monoclinic Tl<sub>3</sub>AgTe<sub>2</sub> in P2<sub>1</sub>/c, temperature: 300, bands: hse06, doping: 19 by Boltzmann transport at a constant relaxation time (r²SCAN's bands fitted to HSE06's, with spin-orbit coupling) → CRTA Seebeck coefficient α at room temperature for 10¹⁹ cm⁻³ electron doping -149 μV K⁻¹, electron conductivity effective mass at room temperature and a carrier concentration of 10¹⁹ cm⁻³ 0.19 m_e, complexity factor at room temperature under 10¹⁹ cm⁻³ electron doping 1.8, maximum n-type power factor at room temperature (τ = 10 fs) 10.7 μW/(cm K²), best-axis power factor S²σ at optimal electron doping at room temperature for a relaxation time of 10 fs 14.2 μW/(cm K²), best-to-worst-axis S²σ ratio at room temperature, at the electron concentration that maximises the best-axis S²σ 1.7